Computed values

| formula | space group | method | remark | result |
|---|---|---|---|---|
| hexagonal Pr3Mg3Cu2Ag | P-62m | DFT (PBE) | - | cell volume V 217.6 Å³; number of formula units Z 1; volume per atom 24.18 Å³ |
| orthorhombic Ba3Ag2Te6 | Imm2 | r2SCAN+rVV10 | - | cell volume V 1461 Å³; number of atoms in the cell 44 |
| hexagonal SrTi2HfO6 | P-6m2 | DFT (r2SCAN) | - | cell volume V (Z = 1) 135.0 Å³ |
| tetragonal MgNb2N4 | P4122 | DFT (r2SCAN) | - | cell volume V 334.0 Å³; number of formula units Z 4; volume per atom 11.93 Å³ |
| tetragonal NiRuAs | P4/nmm | DFT (PBE) | - | cell volume V 80.34 Å³; number of atoms in the cell 6 |
| Dy2MgGe2 | P4/mbm | DFT (r2SCAN) | - | cell volume V 221.2 Å³; number of atoms in the cell 10 |
| orthorhombic RuWO5 | Amm2 | HISS | - | cell volume V (Z = 2) 175.9 Å³; volume per atom 12.56 Å³ |
| hexagonal ordered In0.5Ga0.5S | P63mc | PBE+D3(BJ) | - | cell volume V (8 atoms) 190.5 Å³ |
| orthorhombic Mn6Co5Al | Cmmm | DFT (r2SCAN) | - | cell volume V 289.2 Å³; number of formula units Z 2; volume per atom 12.05 Å³ |
| K2NiF4-type Sr2MnO4 | - | DFT (PBEsol) | not the ground state | cell volume V 177.0 Å³; number of formula units Z 2 |
| cubic WPt7 | Fm-3m | OFR2 | - | cell volume V (32 atoms) 484.7 Å³; volume per atom 15.15 Å³ |
| monoclinic LaAuO3 | C2/c | hybrid DFT (HSE06) | - | cell volume V (Z = 4) 298.4 Å³ |